DFT results

TmWO4Cl in P-1, (010) surface, ending in Cl over O, from the bulk band edges by HSE06 (remark: 4f levels left out) → surface EA 4.3 eV
V$_3$PdCu(110) surface in I4mm, 6.4 Å film by r2SCAN → work function Φ 4.7 eV
F$\bar{4}$3m CdSe(110)/F$\bar{4}$3m ZnTe(110) junction by r2SCAN+rVV10 → ideal work of separation 0.938 J m⁻², shortest interatomic distance across the interface 2.44 Å
alpha-sodium disulfide by r2SCAN + spin-orbit coupling (remark: The undoped crystal's own electrons and holes change the coefficient by 10 μV/K or more up to 10¹⁸ per cm³ at 900 K, and the second set's often at heavier doping and lower temperature too. Those values hang on the gap, and on giving electrons and holes the same relaxation time. r2SCAN usually makes a gap too narrow. HSE06 gives these bands a gap of 1.89 eV) → intrinsic conductivity normalised by the relaxation time τ at 600 K 0.00014 ×10¹⁸ per Ω m s, intrinsic conductivity normalised by the relaxation time τ at 900 K 0.013 ×10¹⁸ per Ω m s
La$_3$ZrAs$_4$ in Cmmm by r2SCAN+rVV10 → CIE 1976 lightness 68, CIE 1976 a* coordinate -2, b* coordinate in CIELAB colour space 2, colour coordinate C* (CIELAB) 3
bismuth orthosilicate (Bi$_4$Si$_3$O$_{12}$) in I$\bar{4}$3d by r2SCAN → mean coefficient of linear thermal expansion at 1000 K 7.6 ppm/K, mean coefficient of linear thermal expansion at 1300 K 7.7 ppm/K
Ba$_5$Bi$_2$O$_2$ in P4/mmm by r2SCAN+rVV10 → F$_{vib}$ including zero-point energy at 50 K 19 meV/atom, F$_{vib}$ including zero-point energy at 100 K 10 meV/atom, F$_{vib}$ including zero-point energy at 200 K -21 meV/atom, F$_{vib}$ including zero-point energy at 298 K -64 meV/atom, F$_{vib}$ including zero-point energy at 600 K -240 meV/atom, F$_{vib}$ including zero-point energy at 1000 K -532 meV/atom
Ag2CdSnSe4 in I-42m by r2SCAN+rVV10 → electron density-of-states effective mass 0.044 m₀, N$_C$ (300 K) 2.3e+17 cm^-3, ΔE to next CB 2.25 eV, hole eff. mass 0.65 m₀, hole DOS mass m$_{dh}$ 1.4 m₀, VB effective density of states at 300 K 4e+19 cm^-3
Rb$_2$TlBr$_5$ in I4mm by r2SCAN+rVV10 → electron density-of-states effective mass 0.43 m₀, N$_C$ (300 K) 7e+18 cm^-3, ΔE to next CB 2.98 eV, hole eff. mass 1.5 m₀, hole DOS mass m$_{dh}$ 5.6 m₀, VB effective density of states at 300 K 3.3e+20 cm^-3
MgB$_2$C$_2$ in Pnnm, +5.4% shear strain between [010] and [001] by SCAN0 → calculated E$_g$ 3.1 eV
molybdenum trifluoride (MoF$_3$) in R$\bar{3}$c by r2SCAN+U → G-modulus 20.1 GPa, Young's modulus 47.7 GPa, Poisson's ratio ν 0.19, density 4.48 g/cm^3, hydrostatic bulk modulus 22.2 GPa, universal anisotropy index (5G_V/G$_R$ + K$_V$/K$_R$ − 6) 5.6; vs observed: density = 4.64 g/cm³
Ho$_2$Mo$_2$C$_3$ in C2/m by r2SCAN + spin-orbit coupling (remark: The undoped crystal's own electrons and holes change the coefficient by 10 μV/K or more up to 10²¹ per cm³ at 300 K, up to 10²¹ at 600 K and up to 10²¹ at 900 K, and the second set's often at heavier doping and lower temperature too. Those values, of which some even have their sign reversed, hang on the overlap, and on giving electrons and holes the same relaxation time. r2SCAN can close a real gap) → Seebeck coefficient S of the undoped material at 300 K along the principal axis of lowest conductivity -25 uV/K, Seebeck coefficient S of the undoped material at 600 K along the principal axis of lowest conductivity -36 uV/K, Seebeck coefficient S of the undoped material at 900 K along the principal axis of lowest conductivity -39 uV/K
La$_4$BiSe$_3$ in I4/mmm by r2SCAN+rVV10 → unscreened Drude plasma frequency ħω_p 4.30 eV, smallest eigenvalue of the unscreened plasma frequency tensor 3.91 eV, lowest plasmon energy 1.59 eV, transparency window width above the plasmon energy 0.00 eV, α$_s$ (opaque sample) 56 %, visible light transmittance of a 10 nm film 63 %
C$_{12}$H$_{16}$AgBF$_4$N$_4$O$_2$ in P$\bar{4}$ by r2SCAN+rVV10 and r2SCAN → elastic stiffness C16 1.1 GPa
Ca$_2$Zn$_3$Al in Cm by r2SCAN → Zn 3d orbital occupancy per atom 10, centroid of the occupied Zn 3d PDOS (E$_F$ = 0) -7.32 eV, Al 3p orbital occupancy per atom 3.6, centroid of the occupied Al 3p PDOS (E$_F$ = 0) -2.00 eV
CdSb$_2$ in I4$_1$22 by r2SCAN+rVV10 and r2SCAN (remark: signs depend on the cell's orientation) → piezoelectric modulus e$_{14}$ -0.17 C/m2
kotoite-type nickel orthoborate by r2SCAN+U → isochoric specific heat capacity (298 K) 0.605 J/(g K)
La$_8$Fe$_2$Co in P$\bar{1}$ by r2SCAN → volume 31 Å³ per atom
SrCuSF in P4/nmm by r2SCAN → density 5.01 g/cm^3, energy above the lowest-energy combination of other phases -17 meV/atom, cohesive energy (E$_{coh}$) 4.69 eV/atom
W2MoSe6 in P-6m2, Re on Mo's site, in the growth that favours it most by r2SCAN+rVV10 with HSE06 band edges → formation energy (E$_F$ = E$_g$/2) 0.72 eV
Co$_2$Ag$_2$Cu, slab cut parallel to the (001) plane, about 11 Å thick (on the ordered crystal's own axes), with In for the outermost Ag by TM → total magnetic moment per atom 0.7 μB/atom
LaYPd$_4$ in Cmcm by r2SCAN → mean ε2 over 800–2500 nm (interband only, no Drude term) 31
Ba$_5$Bi$_2$OSe in P4/mmm, on the lattice of Ba5Bi2OTe by PBEsol → lowest zone-center optical phonon frequency (negative if imaginary) -86.71 cm⁻¹
Sr2Mg3Ag in R-3m by r2SCAN → volume 29 Å³ per atom